Simulation summary

Ni3CuGa2 [P-3m1]
functional: r²SCAN
energy above the hull (EAH): 22 meV per atom
cohesive energy (E$_{coh}$): 4.21 eV/atom
density of states at the Fermi level: 0.51 per eV per atom
γ$_{bare}$: 7.26 mJ/(mol K²)
theoretical density: 9.10 g cm⁻³

LuCo3P2 [Pmmn]
functional: r²SCAN
energy above the hull (EAH): 2 meV per atom
cohesive energy (E$_{coh}$): 5.10 eV/atom
density of states at the Fermi level: 0.44 per eV per atom
γ$_{bare}$: 6.18 mJ/(mol K²)
theoretical density: 9.13 g cm⁻³

lanthanum tungsten nitride (LaWN3) [Amm2]
functional: r²SCAN
energy above the hull (EAH): 15 meV per atom
cohesive energy (E$_{coh}$): 6.46 eV/atom
density of states at the Fermi level: 0.07 per eV per atom
γ$_{bare}$: 0.75 mJ/(mol K²)
theoretical density: 9.16 g cm⁻³
ΔE$_f$ with SOC: -1.194 eV/atom

Sr$_2$Al$_2$Br [R-3m]
functional: r2SCAN+rVV10
energy above the hull (EAH): 0.0 meV per atom
cohesive energy (E$_{coh}$): 3.52 eV/atom
density of states at the Fermi level: 0.34 per eV per atom
γ$_{bare}$: 4.05 mJ/(mol K²)
theoretical density: 3.44 g cm⁻³

Li3PrBi2 [P-3m1]
functional: r²SCAN
remark: 4f levels left out
energy above the hull (EAH): 0.0 meV per atom
density of states at the Fermi level: 0.03 per eV per atom
γ$_{bare}$: 0.36 mJ/(mol K²)
theoretical density: 6.68 g cm⁻³
ΔE$_f$ with SOC: -0.825 eV/atom

Ba$_8$Ga$_2$Sn [C2/m]
functional: r²SCAN
energy above the hull (EAH): 31 meV per atom
cohesive energy (E$_{coh}$): 2.65 eV/atom
density of states at the Fermi level: 0.43 per eV per atom
γ$_{bare}$: 11.1 mJ/(mol K²)
theoretical density: 4.62 g cm⁻³
ΔE$_f$ with SOC: -0.361 eV/atom

Sr$_2$Ag$_2$BiP [P3m1]
functional: r2SCAN+rVV10
energy above the hull (EAH): 68 meV per atom
cohesive energy (E$_{coh}$): 3.45 eV/atom
density of states at the Fermi level: 0.017 per eV per atom
γ$_{bare}$: 0.24 mJ/(mol K²)
theoretical density: 6.63 g cm⁻³
ΔE$_f$ with SOC: -0.724 eV/atom

MgNi2Sn [P63/mmc]
functional: r²SCAN
energy above the hull (EAH): 11 meV per atom
cohesive energy (E$_{coh}$): 3.81 eV/atom
density of states at the Fermi level: 0.46 per eV per atom
γ$_{bare}$: 4.36 mJ/(mol K²)
theoretical density: 7.28 g cm⁻³
ΔE$_f$ with SOC: -0.235 eV/atom